First-principles data

Y4Co4InGa (P4/m) was studied in r2SCAN (remark: doubtful: it relaxed to a cell whose proportions differ from the given one's by over 8%; another spin order may be lower), where its magnetic moment equals 4.13 μB per formula unit. ZnSnF<sub>4</sub> (Cmc2<sub>1</sub>) was studied in r2SCAN+rVV10, where its magnetic moment equals 0.00 μB per formula unit. K<sub>3</sub>Cr<sub>2</sub>O<sub>2</sub>F<sub>7</sub> (C2/c) was studied in PBE+U (remark: another spin order may be lower), where its magnetic moment equals 4.00 μB per formula unit. ScAuAl (P-62c) was studied in r2SCAN+rVV10, where its magnetic moment equals 0.00 μB per formula unit.